## Rb<sub>3</sub>Ba<sub>2</sub>PuO<sub>6</sub> [No. 12]
r2SCAN+U results
magnetization: 0.14 T

## Na2Sc2VO6 [C2/m]
r2SCAN+U results
magnetization: 0.087 T

## K<sub>3</sub>CoO<sub>3</sub> [No. 176]
r2SCAN+U results
magnetization: 0.33 T

## Ba6PdAu [R-3]
r2SCAN meta-GGA results
magnetization: 0.016 T
spin polarization at the Fermi level: -10 %

## RbCeCoS<sub>3</sub> [No. 63]
r2SCAN+rVV10 results
magnetization: 0.15 T
spin polarization at the Fermi level: -100 %

## Sc3ZrNi [C2/m]
r2SCAN meta-GGA results
magnetization: 0.067 T
spin polarization at the Fermi level: 8 %

## Rb4YPu3O12 [I4/mmm]
r2SCAN meta-GGA results
magnetization: 0.18 T

## CeSeS [No. 71]
r2SCAN meta-GGA results
magnetization: 0.12 T
spin polarization at the Fermi level: 96 %